First-principles data

| crystal | symmetry | system | experiment | method | theoretical lowest direct band-gap energy E_dir [eV] |
|---|---|---|---|---|---|
| LaLuTa2O8 | No. 3 | - | - | HSE06@PBE | 6.104 |
| B2PSb | R3m | +2% biaxial strain in the (0001) plane | - | DFT-PBE | 1.261 |
| KSnP | P63mc | on the lattice of KSnAs | - | rSCAN | 0.829 |
| BaSrTiSnO6 | No. 99 | - | - | DFT-HSE06 | 3.622 |
| zinc-blende aluminum phosphide | No. 216 | +1.6% biaxial strain in the (110) plane, other dimensions held | unstrained AlP (F-43m): smallest direct gap 3.6 eV (298 K, at zone centre) | HSE06@PBE | 3.761 |
| ordered Hf0.5Zr0.5S2 | - | freestanding sheet, +1.5% biaxial strain in its plane | - | DFT-PBE | 1.310 |
| InAl2PAs2 | No. 119 | - | - | GW (G0W0@PBE) | 1.971 |
| KBiHf2O6 | No. 25 | +1.5% uniaxial strain along [010] | - | DFT-r2SCAN | 3.804 |
| BiIn3Se3Te3 | - | freestanding sheet | - | DFT (LDA) | 0.490 |
| Na3As-type sodium antimonide | - | - | band gap 1.1 eV (hexagonal, n-type photocathode) | HSE06@PBE | 1.008 |
| zinc-blende beryllium selenide | - | - | smallest direct gap 5.5 eV (zincblende, direct gap at zone centre) | GW (G0W0@PBE) | 5.784 |
| KO3Br | No. 160 | - | - | DFT-PBEsol | 3.511 |